According to DFT (r2SCAN), monoclinic OsSbTe [P21/c] has a rms displacement along one axis at 298 K (Os) of 0.053 Å, a rms displacement along one axis at 298 K (Sb) of 0.061 Å and a rms displacement along one axis at 298 K (Te) of 0.059 Å.

According to r²SCAN+rVV10, monoclinic Sr3Ge2P4 [P21/c] has a rms displacement along one axis at 298 K (Sr) of 0.097 Å, a rms displacement along one axis at 298 K (Ge) of 0.083 Å and a rms displacement along one axis at 298 K (P) of 0.090 Å.

According to r²SCAN+U, orthorhombic Mg2FeO4 [Cmmm] has a rms displacement along one axis at 298 K (Mg) of 0.070 Å, a rms displacement along one axis at 298 K (Fe) of 0.052 Å and a rms displacement along one axis at 298 K (O) of 0.065 Å.

According to r²SCAN+rVV10, monoclinic CuAsO4 [C2/m] has a rms displacement along one axis at 298 K (Cu) of 0.080 Å, a rms displacement along one axis at 298 K (As) of 0.069 Å and a rms displacement along one axis at 298 K (O) of 0.083 Å.

According to DFT (r2SCAN), orthorhombic LiMgPO4 [Pnma] has a rms displacement along one axis at 298 K (Li) of 0.125 Å, a rms displacement along one axis at 298 K (Mg) of 0.074 Å, a rms displacement along one axis at 298 K (P) of 0.062 Å and a rms displacement along one axis at 298 K (O) of 0.079 Å.

At the r²SCAN+U level, BiFeIn2O6 [R3] shows a rms displacement along one axis at 298 K (Bi) of 0.078 Å, a rms displacement along one axis at 298 K (Fe) of 0.072 Å, a rms displacement along one axis at 298 K (In) of 0.070 Å and a rms displacement along one axis at 298 K (O) of 0.086 Å.

According to DFT (r2SCAN), tetragonal BeP2 [P41212] has a rms displacement along one axis at 298 K (Be) of 0.083 Å and a rms displacement along one axis at 298 K (P) of 0.071 Å.

According to DFT (r2SCAN), orthorhombic TbB3O6 [Pbcn] has a rms displacement along one axis at 298 K (Tb) of 0.067 Å, a rms displacement along one axis at 298 K (B) of 0.068 Å and a rms displacement along one axis at 298 K (O) of 0.082 Å.